Simulation summary

monoclinic BaBiO3 (C2/m) | HSE06 hybrid DFT | unit cell volume (Z = 4) 328.7 Å³ | volume per atom 16.43 Å³
PbSnO3 (C2/m) | r²SCAN+rVV10 | unit cell volume 303.2 Å³ | number of atoms in the cell 20
BaSrOI2 (Ima2) | r²SCAN+rVV10 | unit cell volume 668.6 Å³ | number of formula units Z 4
LaMg6Ge2 (P4/mmm, tetragonal) | r2SCAN meta-GGA | unit cell volume (Z = 1) 201.9 Å³ | volume per atom 22.43 Å³
BaAs3 (C2/m) | HSE06 hybrid DFT | unit cell volume 445.3 Å³ | number of atoms in the cell 16
IrSbP (P2_1/c, monoclinic) | DFT (PBEsol) | unit cell volume 220.8 Å³ | number of formula units Z 4 | volume per atom 18.40 Å³
TiSb2O6F2 (P-3, trigonal) | SevenNet-l3i5+D3(BJ) (machine-learned potential) | unit cell volume (11 atoms) 170.1 Å³
HgAsS3 (P-1, triclinic) | r²SCAN+rVV10 | unit cell volume (Z = 2) 235.0 Å³
Ta2O5 (C2/m, monoclinic) | OFR2 (remark: doubtful: it relaxed to a cell whose proportions differ from the given one's by over 8%) | unit cell volume (14 atoms) 241.5 Å³ | volume per atom 17.25 Å³
Mg3N2 (P-3m1) | revTPSS | unit cell volume (Z = 1) 58.28 Å³ | volume per atom 11.66 Å³
Ca2La4Sn2CN (I4/mmm, tetragonal) | HSE12s | unit cell volume 531.5 Å³ | number of formula units Z 2
Sc3Pd2Cu (P4/mmm, tetragonal) | SG4 | unit cell volume 103.5 Å³ | number of atoms in the cell 6
(HClO)(BrClO) (P2_1, monoclinic) | r²SCAN+D4 | unit cell volume (12 atoms) 263.9 Å³
SrCa2GaO (P4/mmm, tetragonal) | r2SCAN meta-GGA | unit cell volume 117.4 Å³ | number of formula units Z 1 | volume per atom 23.48 Å³
Co6Zn3Si2Ge (Cmmm) | DFT-LDA | unit cell volume 257.7 Å³ | number of formula units Z 2 | volume per atom 10.74 Å³
TiTa8W2 (C2/m, monoclinic) | r2SCAN meta-GGA | unit cell volume 385.2 Å³ | number of formula units Z 2 | volume per atom 17.51 Å³